{"formula": "Ag8Ga intermetallic", "sg": "I4/mmm", "xc": "r2SCAN+rVV10", "volume of the conventional unit cell (18 atoms) [Å³]": 302.2}
{"formula": "Si39C41", "sg": "Pm", "xc": "HSE06", "volume of the conventional unit cell (Z = 1) [Å³]": 812.8}
{"formula": "barium strontium ruthenium oxide Ba3SrRu2O9", "sg": "P-3m1", "xc": "r2SCAN", "remark": "doubtful: the cell isn't fully relaxed", "volume of the conventional unit cell [Å³]": 217.1, "number of formula units Z": 1}
{"formula": "NbHfCN", "sg": "R3m", "xc": "r2SCAN", "volume of the conventional unit cell (hexagonal axes, 12 atoms) [Å³]": 138.2}
{"formula": "15R-silicon carbide", "sg": "R3m", "xc": "PBEsol", "volume of the conventional unit cell (hexagonal axes, Z = 15) [Å³]": 310.0}
{"formula": "ZnSnSi2O6", "sg": "R3", "xc": "rev-vdW-DF2", "volume of the conventional unit cell (hexagonal axes, Z = 3) [Å³]": 383.3, "volume per atom [Å³]": 12.78}
{"formula": "K2TlInO2Se2", "sg": "Pmm2", "xc": "PET-OMat-S (machine-learned potential)", "volume of the conventional unit cell (Z = 2) [Å³]": 443.8}
{"formula": "AlRh intermetallic", "sg": "I4_1/amd", "xc": "SG4", "volume of the conventional unit cell (8 atoms) [Å³]": 109.1}